Computed values

The (110) surface plane of half-Heusler LiZnAs (16.6 Å slab) was studied in rev-vdW-DF2, where its CBM depth below vacuum equals 3.53 eV.

Within r²SCAN, LaPdAg2In4 (R-3m, No. 166) is found to have a principal EFG component Vzz at the La site of 0.81 ×10²¹ V/m², a η of the EFG at La of 0.00, a La quadrupolar coupling magnitude of 4.04 MHz, a highest pure quadrupole resonance frequency of lanthanum of 0.867 MHz, a principal EFG component Vzz at the Pd site of -2.05 ×10²¹ V/m² and a η of the EFG at Pd of 0.00.

Within PBE0, the calcium-copper pair (Ca_Al–Cu_i) in α-Al2O3 (remark: Ca_Al–Cu_i(+3) may not be converged) is found to have an association energy (positive means attraction) for (Ca_Al–Cu_i)^{•••} from Ca_Al^{×} + Cu_i^{•••} of 0.66 eV.

Within r²SCAN, Zr5Ge3P (P63/mcm) is found to have a stiffness matrix element C11 of 278 GPa, a stiffness matrix element C12 of 75.5 GPa, a stiffness matrix element C13 of 77.6 GPa, a stiffness matrix element C33 of 192 GPa and a stiffness matrix element C44 of 87.1 GPa.

amorphous GeAsTe (atomic ratio Ge:As:Te = 30:6:64) was studied in r²SCAN+rVV10 (remark: a learned potential made the glass; this method failed its lab check; its conductivities tend to be low), where its κAF(300 K) equals 0.134 W/(m·K) and its thermal diffusivity at 300 K equals 0.112 mm²/s.

La6As5Se (C2/m, No. 12) was studied in r²SCAN+rVV10, where its reflectivity at 450 nm equals 30 %, its reflectivity at 550 nm equals 31 %, its reflectivity at 633 nm equals 33 % and its reflectivity at 650 nm equals 33 %.

An oxygen-site vacancy (V_O) in Ba2CaPd3O6 (Fmmm, No. 69) (32p position with fractional coordinates 0.19, 0.12, 0.4) was studied in r²SCAN with HSE06 band edges (remark: further charges may be stable), where its zero-phonon line (ZPL) for hole capture at q = -1 equals 2.10 eV, its reorganization energy for hole capture by the q = -1 defect equals 0.65 eV, its mean energy of the phonons coupled to hole capture by a centre of charge -1 equals 46 meV, its crossing-point barrier for nonradiative multiphonon hole capture by the center in charge state -1 equals 0.80 eV, its emission maximum assuming radiative hole capture by a center of charge -1 equals 1.44 eV and its full width at half maximum of the emission band at 300 K for hole capture at charge -1 equals 0.48 eV.

MoPt2-type VPt2 (Immm) was studied in vdW-DF3-opt2, where its calculated electronic band gap equals 0.00 eV.